Calculated properties

GaCu$_{4}$Y$_{5}$ (110) surface (P4/mmm, #123), 4.9 Å slab by DFT-PBEsol → surface energy 1.18 J/m2
Pd8AgZn2 (Immm), (010) surface, 10.3 Å film by hybrid DFT (HSE06) (remark: doubtful: it includes the strain energy of another functional's geometry) → surface energy 1.40 J/m2
Ag$_{2}$Rb$_{3}$H$_{4}$I$_{4}$F$_{5}$ (214) surface (P$\bar{4}$2m, #111) by DFT (r2SCAN) → surface energy 0.16 J/m2
Sc3GeTe2 (C2/c), (010) surface, 6.0 Å film by DFT-PBEsol → surface energy 1.43 J/m2
Mn2RuSn (I-4m2), (112) surface, ending in Mn2RuSn over Mn2RuSn by DFT (r2SCAN) → surface energy 1.29 J/m2
Ba$_{3}$TeO$_{4}$Br$_{2}$ (110) surface (Amm2, #38) by DFT (r2SCAN) → surface energy 0.62 J/m2
Mg2TeO5 (Cmcm), (010) surface by DFT (r2SCAN) → surface energy 0.90 J/m2
ordered Hf$_{0.5}$Ti$_{2.5}$Te (211) surface (P$\bar{4}$m2, #115) by r²SCAN+rVV10 → surface energy 1.41 J/m2
SnMg$_{3}$ (10$\bar{1}$0) surface (P6$_{3}$/mmc, #194), top layer MgSn, then 2 Mg by DFT (r2SCAN) → surface energy 0.57 J/m2
Al$_{11}$Ni$_{12}$Si (102) surface (P4/mmm, #123), nonmagnetic calculation by DFT (r2SCAN) → surface energy 1.92 J/m2
Pb2Ta2O7 (Cmc21), (130) surface by r²SCAN+rVV10 → surface energy 0.94 J/m2
Hg$_{2}$Pd$_{5}$Y (001) surface (I4/mmm, #139) by DFT (r2SCAN) → surface energy 1.02 J/m2
CoReTb (10$\bar{1}$1) surface (P3m1, #156) by DFT (r2SCAN) → surface energy 1.92 J/m2
CoTiSi$_{4}$ (11$\bar{2}$0) surface (R$\bar{3}$m, #166), 7.2 Å slab by SCAN+rVV10 (remark: doubtful: it includes the strain energy of another functional's geometry) → surface energy 2.08 J/m2
Mo$_{11}$Ti (010) surface (Cmmm, #65), 13.2 Å slab by DFT (r2SCAN) → surface energy 3.00 J/m2
Ir4Be3Si (I4/mmm), (100) surface by DFT (r2SCAN) → surface energy 2.68 J/m2
GaZnZr$_{4}$ (101) surface (P4/mcc, #124), 6.1 Å slab by r²SCAN+SOC (remark: doubtful: it includes the strain energy of another functional's geometry) → surface energy 1.75 J/m2
TlYSeTe (11$\bar{2}$0) surface (P$\bar{6}$m2, #187), 10.5 Å slab by DFT (r2SCAN) → surface energy 0.52 J/m2
PaYSr$_{2}$O$_{6}$ (100) surface (P2$_{1}$/c, #14) by DFT (r2SCAN) → surface energy 1.20 J/m2
MgCaGe (100) surface (Pnma, #62), 11.1 Å slab by DFT (LDA) (remark: doubtful: it includes the strain energy of another functional's geometry) → surface energy 1.06 J/m2
Hf$_{7}$PtBa$_{8}$O$_{24}$ (10$\bar{1}$2) surface (P$\bar{3}$m1, #164) by r²SCAN+rVV10 → surface energy 1.33 J/m2
Hf2RuSi2 (P4/mbm), (100) surface, 18.8 Å film by TM (remark: doubtful: it includes the strain energy of another functional's geometry) → surface energy 2.79 J/m2
Ti8GaC4 (I4/m), (110) surface, ending in half a plane of Ga over Ti by DFT (r2SCAN) → surface energy 2.22 J/m2
Ta5Mo2 (R-3m), (0001) surface, 19.5 Å film by DFT-PBEsol → surface energy 3.50 J/m2
Co$_{16}$MoNb$_{15}$Ge$_{12}$Si$_{4}$ (211) surface (I$\bar{4}$3m, #217), nonmagnetic calculation by DFT (r2SCAN) → surface energy 2.78 J/m2
La$_{2}$O$_{3}$ (211) surface (Pbcn, #60) by DFT (r2SCAN) (remark: perhaps lowered by a distortion) → surface energy 0.90 J/m2
BiPt$_{2}$RbFr$_{3}$Sb$_{3}$ (20$\bar{1}$) surface (Pm, #6) by r²SCAN+rVV10 (remark: may be polar) → surface energy 0.33 J/m2
Cs2AgSbCl6 double perovskite (Fm-3m), (210) surface by r²SCAN+rVV10 (remark: perhaps lowered by a distortion) → surface energy 0.32 J/m2
NiMg$_{3}$O$_{4}$ (021) surface (Cmmm, #65) by r²SCAN+U → surface energy 1.10 J/m2
NiCo$_{4}$Fe (11$\bar{2}$0) surface (P3m1, #156), 6.1 Å slab by DFT (r2SCAN) (remark: doubtful: the cells may differ in a second way, such as a distortion that only some of them made, so their differences needn't come from the stated change) → surface energy 2.37 J/m2
SnIn$_{8}$ (110) surface (I4/mmm, #139), 6.8 Å slab by DFT (r2SCAN) → surface energy 0.38 J/m2
TaMn2Ge (Fm-3m), (110) surface, 10.4 Å film by r²SCAN+rVV10 → surface energy 1.85 J/m2